Within r2SCAN, aluminum diboride (P6/mmm) (at a temperature of 300 K) is found to have a heat-carrier mean free path (median) of 13 nm, a κ-weighted median phonon speed of 8.1 km/s and a median heat-carrier lifetime of 1.8 ps. La₂SiO₄Se (Pbcm) (at a temperature of 300 K) was studied in r2SCAN, where its heat-carrier mean free path (median) equals 7.5 nm, its κ-weighted median phonon speed equals 2.0 km/s and its median heat-carrier lifetime equals 4.6 ps. Within r2SCAN, MgAgP (F-43m) (at 300 K) is found to have a heat-carrier mean free path (median) of 60 nm, a κ-weighted median phonon speed of 2.3 km/s and a median heat-carrier lifetime of 26 ps. Within r2SCAN+rVV10, Cu2Al2Te3Se (C2) (at 600 K) is found to have a heat-carrier mean free path (median) of 72 nm, a κ-weighted median phonon speed of 2.2 km/s and a median heat-carrier lifetime of 30 ps. NaLa2TaO6 (P21/c) (at 300 K) was studied in r2SCAN, where its heat-carrier mean free path (median) equals 27 nm, its κ-weighted median phonon speed equals 2.5 km/s and its median heat-carrier lifetime equals 9.3 ps. Within r2SCAN, ZrHf₃O₈ (P1) (at a temperature of 300 K) is found to have a heat-carrier mean free path (median) of 52 nm, a κ-weighted median phonon speed of 3.0 km/s and a median heat-carrier lifetime of 15 ps. Within r2SCAN, TaMoN (P4/nmm) (at 300 K) is found to have a heat-carrier mean free path (median) of 88 nm, a κ-weighted median phonon speed of 2.7 km/s and a median heat-carrier lifetime of 33 ps. Within r2SCAN, monoclinic lanthanum dititanate (at a temperature of 300 K) is found to have a heat-carrier mean free path (median) of 8.5 nm, a κ-weighted median phonon speed of 2.6 km/s and a median heat-carrier lifetime of 3.3 ps. ZnGeSe₂ (P3m1) (at a temperature of 300 K) was studied in r2SCAN+rVV10, where its heat-carrier mean free path (median) equals 35 nm, its κ-weighted median phonon speed equals 1.9 km/s and its median heat-carrier lifetime equals 16 ps. ZrGe₂O₆ (P3̄1m) (at a temperature of 600 K) was studied in r2SCAN, where its heat-carrier mean free path (median) equals 19 nm, its κ-weighted median phonon speed equals 4.1 km/s and its median heat-carrier lifetime equals 4.3 ps. Within r2SCAN, Mg2SeS (R-3m) (at 300 K) is found to have a heat-carrier mean free path (median) of 16 nm, a κ-weighted median phonon speed of 3.2 km/s and a median heat-carrier lifetime of 5.2 ps. CaMg2P2 (P-3m1) (at 600 K) was studied in r2SCAN, where its heat-carrier mean free path (median) equals 13 nm, its κ-weighted median phonon speed equals 3.9 km/s and its median heat-carrier lifetime equals 3.1 ps. Within r2SCAN, diopside-type MgCaGe₂O₆ (at a temperature of 600 K) is found to have a heat-carrier mean free path (median) of 11 nm, a κ-weighted median phonon speed of 3.3 km/s and a median heat-carrier lifetime of 3.1 ps. Within r2SCAN+rVV10, Mn₂GeSe₄ (I4̄2m) (at a temperature of 600 K) is found to have a heat-carrier mean free path (median) of 21 nm, a κ-weighted median phonon speed of 1.8 km/s and a median heat-carrier lifetime of 11 ps. NaLaCoWO6 (P21) (at 300 K) was studied in r2SCAN+U, where its heat-carrier mean free path (median) equals 32 nm, its κ-weighted median phonon speed equals 2.7 km/s and its median heat-carrier lifetime equals 10 ps. Cr₅RbSe₈ (C2/m) (at a temperature of 600 K) was studied in r2SCAN, where its heat-carrier mean free path (median) equals 5.3 nm, its κ-weighted median phonon speed equals 1.9 km/s and its median heat-carrier lifetime equals 3.0 ps. Within r2SCAN, Co₅NiS₈ (F4̄3m) (at a temperature of 600 K) is found to have a heat-carrier mean free path (median) of 38 nm, a κ-weighted median phonon speed of 3.2 km/s and a median heat-carrier lifetime of 10 ps. Within r2SCAN, Ga₇InAs₈ (F4̄3m) (at a temperature of 300 K) is found to have a heat-carrier mean free path (median) of 260 nm, a κ-weighted median phonon speed of 2.4 km/s and a median heat-carrier lifetime of 85 ps. Within r2SCAN, BiAlNi₂Zr₂ (I4̄2d) (at a temperature of 600 K) is found to have a heat-carrier mean free path (median) of 33 nm, a κ-weighted median phonon speed of 2.8 km/s and a median heat-carrier lifetime of 11 ps. PbSb2O6-type manganese antimonate (at a temperature of 300 K) was studied in r2SCAN+U, where its heat-carrier mean free path (median) equals 45 nm, its κ-weighted median phonon speed equals 3.0 km/s and its median heat-carrier lifetime equals 12 ps. Within r2SCAN, VBaO₃Cl (Pnma) (at a temperature of 300 K) is found to have a heat-carrier mean free path (median) of 5.1 nm, a κ-weighted median phonon speed of 2.4 km/s and a median heat-carrier lifetime of 2.4 ps. MgSrBaAs₂ (Cmc2₁) (at a temperature of 600 K) was studied in r2SCAN+rVV10, where its heat-carrier mean free path (median) equals 16 nm, its κ-weighted median phonon speed equals 2.0 km/s and its median heat-carrier lifetime equals 6.6 ps. Within r2SCAN, Lu2WO6 (P2/c) (at 600 K) is found to have a heat-carrier mean free path (median) of 21 nm, a κ-weighted median phonon speed of 2.7 km/s and a median heat-carrier lifetime of 7.2 ps. CuGeF₆ (P1̄) (at a temperature of 600 K) was studied in r2SCAN, where its heat-carrier mean free path (median) equals 5.6 nm, its κ-weighted median phonon speed equals 2.5 km/s and its median heat-carrier lifetime equals 2.0 ps.